Zr9S2 (space group I41/amd), neutral S vacancy, S-rich / r2SCAN meta-GGA / E_f: 4.91 eV
PtPd3Au2 (space group P4/mmm), neutral Au vacancy, 24-atom cell, from the pure elements / r²SCAN+SOC / E_f: 1.29 eV
Hf3TaSe8 (space group No. 164), neutral Ta antisite on the Hf site (site 2 of 2), 36-atom cell, from the pure elements / rVV10 / E_f: 1.90 eV
Sm3DyHo4 (space group Pmn21), neutral Dy vacancy, Dy-rich / r2SCAN meta-GGA / E_f: 1.96 eV
Y2Ir4GeSi3 (space group P-4m2), neutral B interstitial, 30-atom cell, from the pure elements / r2SCAN meta-GGA / E_f: 1.37 eV
ordered Ga0.8Al0.2Sb (space group No. 119), neutral Al monovacancy, 50-atom cell, from the pure elements / r2SCAN meta-GGA / E_f: 2.78 eV
In2Ga5AlP8 (space group P3m1), neutral In-on-Ga antisite (site 3 of 5), 48-atom cell, from the pure elements / HSE06 hybrid DFT (remark: doubtful: it includes the strain energy of another functional's geometry) / E_f: 0.39 eV
Nb3WV2C6 (space group No. 6), neutral C monovacancy (site 5 of 6), 24-atom cell, from the pure elements / DFT (PBEsol) / E_f: -0.31 eV
defect chalcopyrite ZnGa2Te4 (space group No. 82), neutral Ga monovacancy, site 2c at 0 0.5 0.25, Ga-rich / r²SCAN+rVV10 / E_f: 2.33 eV
HfTa2NbC4 (space group No. 25), neutral Nb monovacancy, 32-atom cell, from the pure elements / SOGGA (remark: doubtful: it includes the strain energy of another functional's geometry) / E_f: 5.62 eV
Mn2PtNi9 (space group No. 65), neutral Ni monovacancy (site 4 of 4), 24-atom cell, from the pure elements / DFT (PBEsol) / E_f: 1.64 eV
Fe2O2(TeO3) (space group No. 14), neutral Te monovacancy, Te-rich / r²SCAN+U / E_f: 6.11 eV
V4CrMn (space group No. 123), neutral vanadium monovacancy (next to 1 Cr, 4 Mn and 9 V), 24-atom cell, from the pure elements / HSE06 hybrid DFT (remark: doubtful: it includes the strain energy of another functional's geometry) / E_f: 4.46 eV
Ca2Pd2Cu4P5 (space group No. 139), neutral Pd monovacancy, 26-atom cell, from the pure elements / DFT (PBEsol) / E_f: 0.94 eV
Y2Fe2CSi2 (space group No. 12), neutral Fe monovacancy, 28-atom cell, from the pure elements / HSE06 hybrid DFT (remark: doubtful: it includes the strain energy of another functional's geometry) / E_f: 1.78 eV
Zr4CoGa (space group No. 124), neutral Ga antisite on the Co site, 24-atom cell, from the pure elements / PET-OMat-S (machine-learned potential) / E_f: -0.14 eV